Calculated properties

According to vdW-DF3-opt1, hexagonal ZrCuAl in P6_3/mmc has a unit cell volume of 99.03 Å³ and a number of formula units Z of 2.

According to r2SCAN meta-GGA, Al4Se3STe2 in Cm has a volume of the unit cell of 561.1 Å³ and a number of atoms in the cell of 20.

According to r2SCAN meta-GGA, orthorhombic BiSc3Te2 in Immm has a unit cell volume (Z = 2) of 312.5 Å³.

At the r2SCAN meta-GGA level, tetragonal Ca4MgTl5 in P4/mmm shows a volume of the conventional unit cell (Z = 1) of 276.0 Å³.

According to r2SCAN meta-GGA, Fe3PdP8 in P2/m has a cell volume of 161.0 Å³ and a number of formula units Z of 1.

At the GGA-PBEsol level, orthorhombic V2TaNbS8 in Immm shows a unit-cell volume of 438.6 Å³, a number of formula units Z of 2 and a volume per atom of 18.28 Å³.

At the r2SCANh level, rock salt BaO shows a unit cell volume of 169.5 Å³ and a number of formula units Z of 4.

At the r2SCAN meta-GGA level, Na3GaO3 in C2/m shows a unit-cell volume of 374.4 Å³ and a number of atoms in the cell of 28.